1. Be16Mg7N15 [C2/m, monoclinic]: DFT-r2SCAN unit cell volume 1152 Å³, number of formula units Z 4
2. AlNbZrC [P-3m1, trigonal]: r²SCAN+D3(BJ)-ATM unit cell volume (8 atoms) 126.4 Å³
3. Bi2O5 [C2/c]: DFT-r2SCAN unit cell volume 377.2 Å³, number of atoms in the cell 28
4. Hf3TiS6Se2 [R-3m, rhombohedral]: PET-OMAD-S (machine-learned potential) unit cell volume (hexagonal axes) 785.1 Å³, number of formula units Z 3